Ba2CaCuGa2F14 [#15] was studied in r²SCAN, where its elastic constant (C11) equals 97.6 GPa, its elastic constant (C12) equals 49.7 GPa, its elastic constant (C13) equals 32.4 GPa, its elastic constant (C22) equals 110 GPa, its elastic constant (C23) equals 37.4 GPa and its elastic constant (C33) equals 115 GPa.
Within r²SCAN, Li4PbSnO6 [#5] is found to have a mean Bader basin volume (Li) of 3.2 Å³, a mean Bader basin volume (Pb) of 13.2 Å³, a mean Bader basin volume (Sn) of 9.7 Å³ and a mean Bader basin volume (O) of 14.8 Å³.